Crystal, Space group, Method, Remark, Total magnetic moment [μB per formula unit]
Bi2 O4 Pb1, "R-3m, no. 166", optB86b-vdW, -, 0.00
AgCuCdGeSe4, I-4, HSE06+D3, -, 0.00
Al2 Li1 Ti1, "P4/mmm, no. 123", DFT (r2SCAN), -, 0.00
Co1 I6 Th1, "R-3, no. 148", r²SCAN+U+rVV10, -, 0.00
Co2 Ga1 Hf1, "Pm-3m, no. 221", SCAN+rVV10, another spin order may be lower, 1.52
Tl2Ge2S5, C2/c, DFT (r2SCAN), -, 0.00
F8 Os1 Pb2, "P-1, no. 2", r²SCAN+rVV10, -, 0.00
V10FeCo, I4/mmm, DFT (r2SCAN), doubtful, 0.42
Ca1 Li2 Mn3 O8, "R-3m, no. 166", DFT (PBE), another spin order may be lower, 9.00
Hg2CdZnS4, P2, DFT (r2SCAN), -, 0.00
Ac6 Ba1 Sb4 Se1 Te2, "I4/mmm, no. 139", DFT (PBEsol), -, 0.00
Pt3 Rh3 V2, "P-6m2, no. 187", DFT (r2SCAN), -, 0.15
γ-lithium iron(III) oxide, "I4_1/amd, no. 141", r²SCAN+U, -, 0.00
Ge1 Mo2 Ni3, "P6_3/mmc, no. 194", DFT (r2SCAN), the magnetic order is undecided, 0.00
B1 Ca3 O3 Sb1, "P6_3/mmc, no. 194", DFT (r2SCAN), -, 0.00
Ga3 Mo2 Ti3, "P6_3/mcm, no. 193", DFT (r2SCAN), -, 0.00
ZrTiAuIn, P4mm, DFT (r2SCAN), -, 0.82
Cu1 F6 Pt1, "R-3, no. 148", r²SCAN+SOC, another spin order may be lower, 0.99
S2 Ta3, "I4/mmm, no. 139", r²SCAN+rVV10, -, 0.00
beryllium silicon nitride, "P-4m2, no. 115", DFT (r2SCAN), -, 0.00
gamma′-trinickel aluminide, "Pm-3m, no. 221", BLYP, -, 0.71
Ca1 Mo1 O12 P3 Ti1, "R3c, no. 161", r²SCAN+U, -, 0.00
Ni3 Rh3 Ti2, "Pmmm, no. 47", DFT (r2SCAN), -, 1.82
Hf3 N4 V1, "Cmmm, no. 65", DFT (PBE), another spin order may be lower, 1.18
Ag1 Eu1 F1 Se1, "P4/nmm, no. 129", DFT (PBEsol), -, 6.96
F4 La3 O4 Y1, "P-43m, no. 215", DFT (r2SCAN), -, 0.00
germanium dibromide, "P-3m1, no. 164", r²SCAN+D4, -, 0.00
Fe2Pt2PdNi, Cm, DFT (PBEsol), another spin order may be lower, 7.49
Y3Ge7, Cmmm, DFT (r2SCAN), -, 0.00
Eu3 Mo1 O6, "R-3, no. 148", DFT (r2SCAN), -, 21.0
B1 Ba1 O4 Sc1, "P-6, no. 174", DFT (r2SCAN), -, 0.00
Sn1 Zn2 Zr1, "P4_2/mmc, no. 131", DFT (r2SCAN), -, 0.00